monoclinic gallium oxide, Ca_Ga–Al_Ga center by HSE06 (remark: shallow levels aren't counted) → most positive stable net charge 1 e, q_min (most negative stable charge) -1 e
GdInO3 (space group P63cm), at 300 K by r2SCAN → upper cut-off frequency enclosing 50% of the integrated spectral thermal conductivity κ(ω) 49 cm-1, upper cut-off frequency enclosing 90% of the integrated spectral thermal conductivity κ(ω) 117 cm-1
Ca2H2(CN2) (space group P-3m1) by r2SCAN → me* in the ab plane 1.1 m_e, electron effective mass along the c axis 0.92 m_e
ordered Cd0.25Hg0.25Zn0.5S (space group C2) by r2SCAN → theoretical bandgap energy 1.4 eV
Cm2O2S (space group P-3m1) by r2SCAN → E_above_hull 0.0 meV per atom, E_coh 6.50 eV per atom, mass density 10.36 g/cm3, net magnetisation 0.00 μB per formula unit, DFT+SOC formation energy -3.242 eV per atom
Ba2ScTaS6 (space group P21/c), negative charge carriers (e⁻) by r2SCAN with spin–orbit coupling (remark: The undoped crystal's own electrons and holes change the coefficient by 10 μV/K or more up to 10¹⁸ per cm³ at 900 K, and the second set's often at heavier doping and lower temperature too. Those values hang on the gap, and on giving electrons and holes the same relaxation time. r2SCAN usually makes a gap too narrow. HSE06 gives these bands a gap of 1.47 eV) → thermopower S with 1e+18 carriers/cm³ at room temperature -554 uV/K, thermopower S with 1e+19 carriers/cm³ at room temperature -365 uV/K, thermopower S with 1e+20 carriers/cm³ at room temperature -193 uV/K, thermopower S with 1e+21 carriers/cm³ at room temperature -44 uV/K
Ac2IrN3 (space group Immm) by r2SCAN+rVV10 → mass density 11.36 g/cm3, E_coh 6.02 eV per atom, D(EF) 0.279 per eV per atom
Sc2VGaC (space group P4/mmm) by r2SCAN → magnetic moment at the V site 1.34 Bohr magnetons, magnetic moment at the Ga site -0.12 Bohr magnetons, magnetic moment at the C site -0.13 Bohr magnetons
chalcopyrite MgSnAs2, Sn_i center by HSE06 (remark: further charges may be stable) → (2+/+) thermodynamic transition level above the valence band edge 0.99 eV, (2+/+) thermodynamic transition level below the conduction band edge 0.31 eV, (+/0) thermodynamic transition level above the valence band edge 1.16 eV, (+/0) thermodynamic transition level below the conduction band edge 0.13 eV
BaLaPd2Sn4 (space group Amm2) by r2SCAN → minimum palladium–tin bond distance d_min 2.59 Å, minimum lanthanum–tin bond distance d_min 3.52 Å, minimum barium–tin bond distance d_min 3.57 Å
β-uranium disilicide by r2SCAN → theoretical bandgap energy 0.0 eV
Na4ThW4O16 (space group I41/a) by r2SCAN → ratio of bulk to shear moduli (K/G) 2.41, longitudinal acoustic velocity 3.55 km s⁻¹, transverse sound velocity 1.84 km s⁻¹, average elastic wave velocity vm 2.05 km s⁻¹, Debye temperature 245 K, minimum phonon thermal conductivity 0.64 W/m-K